First-principles data

Task: estimate the r²SCAN result for perovskite LuGaO3 (space group Pnma).
Answer: ΔHf -3.0 eV/atom

Task: estimate the PBEsol result for HI2K (space group I4/mcm).
Answer: ΔHf -0.9 eV/atom

Q: What does HSE06 give for GaO6TaTi (space group P4_2nm)?
A: The ΔHf is -2.7 eV/atom.

Task: estimate the r2SCAN+U+rVV10 result for O5Sc2Ti (space group Cmc2_1).
Answer: ΔHf -3.7 eV/atom

Task: estimate the PBEsol result for ilmenite NaBiO3 (space group R-3).
Answer: ΔHf -1.2 eV/atom

Task: estimate the r²SCAN result for Ra2In2O5 (space group Ima2).
Answer: ΔHf -2.2 eV/atom

Q: What does r²SCAN give for Na8BeAl4Si7O24Cl2 (space group P-4)?
A: The ΔHf is -2.9 eV/atom.

Q: What does r²SCAN give for PdAu3Zn (space group P-1)?
A: The ΔHf is -0.2 eV/atom.

Q: What does r²SCAN give for PuPO4 (space group P21/c)?
A: The ΔHf is -3.1 eV/atom.

Task: estimate the r2SCAN+D3 result for Pb2Pd (space group I4/mcm).
Answer: ΔHf -0.2 eV/atom

Task: estimate the r²SCAN result for BaCuP2 (space group Cmcm).
Answer: ΔHf -0.7 eV/atom

Q: What does r2SCAN+U give for CuO4VZn (space group R3)?
A: The ΔHf is -1.8 eV/atom.